Computed values

crystal  space group  theory  remark  result
LiMgPtAl  F-43m  r2SCAN  -  net magnetic moment 0.00 μB/formula unit
TmMn2Ge2  I4/mmm  MS-PBEl  other calculations of this phase find no net moment  net moment 6.19 μB/formula unit